First-principles data

When YTlPbI6 (P312, No. 149) is calculated with MS-PBEl, the formation energy is -1.06 eV/atom.
We ran r2SCAN on KTaP2O6(P2O7) (P212121) and found that its formation energy is -2.50 eV/atom.
When CsKMnI4 (P21/m, No. 11) is calculated with r2SCAN+U+rVV10, the formation energy is -1.36 eV/atom.
When LaNF (C2/m) is calculated with r2SCAN, the formation energy is -2.62 eV/atom.
When C10H16N2O8 (P-1, No. 2) is calculated with r2SCAN+rVV10, the formation energy is -0.58 eV/atom.
We ran r2SCAN on Zr2Pd3Cd (P4/mmm) and found that its formation energy is -0.59 eV/atom.
When ordered In2.5Al0.5Sb0.5P3.5 (R3m, No. 160) is calculated with r2SCAN, the formation energy is -0.25 eV/atom.
When AlVSeS3 (P21, No. 4) is calculated with r2SCAN+rVV10, the formation energy is -0.84 eV/atom.
When Cu2CdGeTe2Se2 (C2) is calculated with r2SCAN, the formation energy is -0.31 eV/atom.
When Ag2ZnCl4 (Aem2, No. 39) is calculated with PET-MAD-S 1.6 (machine-learned potential), the formation energy is -0.91 eV/atom.
When HfNb3C4 (Cmmm, No. 65) is calculated with PBEsol, the formation energy is -0.74 eV/atom.
We ran r2SCAN on La2CoRu3Ga4 (P-4m2) and found that its formation energy is -0.44 eV/atom.
When MnGeAs2 (I-42d) is calculated with HSEsol, the formation energy is -0.22 eV/atom.
We ran r2SCAN on Zr2TiGa2 (P4/mbm, No. 127) and found that its formation energy is -0.61 eV/atom.
We ran LDA on C10H8N2Te2 (P21/c, No. 14) (remark: doubtful: it includes the strain energy of another functional's geometry) and found that its formation energy is 0.07 eV/atom.
We ran AM05 on Y6As2SbBi3 (C2/m) (remark: doubtful: it includes the strain energy of another functional's geometry) and found that its formation energy is -1.18 eV/atom.
When PtAu4 (I4/mmm, No. 139) is calculated with r2SCAN, the formation energy is 0.02 eV/atom.
When Ca5Se4Te (I4/m) is calculated with optB88-vdW, the formation energy is -2.10 eV/atom.
When Ti3IrCo2 (P4/mmm) is calculated with BLYP (remark: doubtful: it includes the strain energy of another functional's geometry), the formation energy is -0.54 eV/atom.
We ran r2SCAN+rVV10 on C19H8AuCl10Tl (P-1, No. 2) and found that its formation energy is -0.05 eV/atom.
We ran r2SCAN on ScZn2Sn2 (Cmcm, No. 63) and found that its formation energy is -0.28 eV/atom.
When ScTiTa2O8 (P2, No. 3) is calculated with PBEsol, the formation energy is -3.11 eV/atom.
We ran MS-B86bl on HfCoP (P-6m2, No. 187) and found that its formation energy is -0.98 eV/atom.
When TlSr2CoO5 (Cmc21) is calculated with r2SCAN+U, the formation energy is -1.97 eV/atom.
We ran r2SCAN+U on RbCr(CO3)2 (R-3, No. 148) and found that its formation energy is -1.91 eV/atom.
We ran MACE-MPA-0 (machine-learned potential) on Pd5AuBi4 (Immm, No. 71) and found that its formation energy is -0.21 eV/atom.
When BaAg2GeTe4 (I222, No. 23) is calculated with r2SCAN+rVV10, the formation energy is -0.59 eV/atom.
When zinc aluminate (Cmcm, No. 63) is calculated with r2SCAN, the formation energy is -2.78 eV/atom. As measured, ZnAl2O4 (cubic, Fd-3m) has a formation enthalpy of -2071.1 kJ/mol (298 K).
We ran r2SCAN+rVV10 on K2LiPuCl6 (P21/c, No. 14) and found that its formation energy is -2.35 eV/atom.
When ThRu3 (P4/mbm) is calculated with r2SCAN, the formation energy is -0.20 eV/atom.
When BaAgSeF (P4/nmm, No. 129) is calculated with SevenNet-0 (machine-learned potential), the formation energy is -2.05 eV/atom.
When Sc3Al3C (Fd-3m) is calculated with r2SCAN, the formation energy is -0.54 eV/atom.